Computed values

trigonal Ta₂CTe₂ [No. 164]; r²SCAN+rVV10; plasma energy ħω_p 2.63 eV; RMS Fermi velocity 5.54 ×10⁵ m/s; ρ_0 × λ 41.7 ×10⁻¹⁶ Ω m²; minimum unscreened plasma frequency 1.01 eV; maximum Drude plasma frequency 3.14 eV; product of resistivity and electron mean free path along the most favourable axis 29.9 ×10⁻¹⁶ Ω m²
tetragonal La₂Au₃GaGe₄ [No. 115]; r2SCAN; plasma energy ħω_p 3.13 eV; RMS Fermi velocity 5.80 ×10⁵ m/s; ρ_0 × λ 32.3 ×10⁻¹⁶ Ω m²; minimum unscreened plasma frequency 2.38 eV; maximum Drude plasma frequency 3.45 eV; product of resistivity and electron mean free path along the most favourable axis 27.4 ×10⁻¹⁶ Ω m²
CaNi2In2 [C2/m]; r2SCAN; plasma energy ħω_p 4.21 eV; RMS Fermi velocity 4.88 ×10⁵ m/s; ρ_0 × λ 14.7 ×10⁻¹⁶ Ω m²; minimum unscreened plasma frequency 3.08 eV; maximum Drude plasma frequency 4.86 eV; product of resistivity and electron mean free path along the most favourable axis 11.8 ×10⁻¹⁶ Ω m²
monoclinic CuAu₄ [No. 12]; r2SCAN; plasma energy ħω_p 7.97 eV; RMS Fermi velocity 12.2 ×10⁵ m/s; ρ_0 × λ 9.78 ×10⁻¹⁶ Ω m²; minimum unscreened plasma frequency 7.62 eV; maximum Drude plasma frequency 8.28 eV; product of resistivity and electron mean free path along the most favourable axis 9.33 ×10⁻¹⁶ Ω m²
USbSe [P4/nmm]; r²SCAN+rVV10; plasma energy ħω_p 4.05 eV; RMS Fermi velocity 5.25 ×10⁵ m/s; ρ_0 × λ 27.0 ×10⁻¹⁶ Ω m²; minimum unscreened plasma frequency 0.56 eV; maximum Drude plasma frequency 4.94 eV; product of resistivity and electron mean free path along the most favourable axis 18.8 ×10⁻¹⁶ Ω m²
monoclinic Ba₄RhAu [No. 14]; r2SCAN; plasma energy ħω_p 1.76 eV; RMS Fermi velocity 3.69 ×10⁵ m/s; ρ_0 × λ 60.6 ×10⁻¹⁶ Ω m²; minimum unscreened plasma frequency 1.68 eV; maximum Drude plasma frequency 1.80 eV; product of resistivity and electron mean free path along the most favourable axis 57.1 ×10⁻¹⁶ Ω m²
rhombohedral Mg₃Rh₃Sb [No. 166]; r2SCAN; plasma energy ħω_p 3.23 eV; RMS Fermi velocity 3.71 ×10⁵ m/s; ρ_0 × λ 19.9 ×10⁻¹⁶ Ω m²; minimum unscreened plasma frequency 3.22 eV; maximum Drude plasma frequency 3.23 eV; product of resistivity and electron mean free path along the most favourable axis 18.1 ×10⁻¹⁶ Ω m²
orthorhombic Pt₂B [No. 58]; r2SCAN; plasma energy ħω_p 5.85 eV; RMS Fermi velocity 9.12 ×10⁵ m/s; ρ_0 × λ 13.2 ×10⁻¹⁶ Ω m²; minimum unscreened plasma frequency 4.88 eV; maximum Drude plasma frequency 6.88 eV; product of resistivity and electron mean free path along the most favourable axis 9.53 ×10⁻¹⁶ Ω m²